Ti<sub>10</sub>Sn<sub>6</sub>B (titanium tin boride) (space group P-31m) by r²SCAN → net moment per formula unit 0.00 μB
Sb<sub>2</sub>O<sub>2</sub>BrCl (space group P-1) by r²SCAN → net moment per formula unit 0.00 μB
BaCo<sub>3</sub>O<sub>6</sub> (barium cobalt oxide) (space group C2/m) by r²SCAN+U → net moment per formula unit 0.00 μB
VW<sub>2</sub>O<sub>6</sub> (vanadium tungsten oxide) (space group P4<sub>2</sub>/mnm) by r²SCAN+U → net moment per formula unit 5.00 μB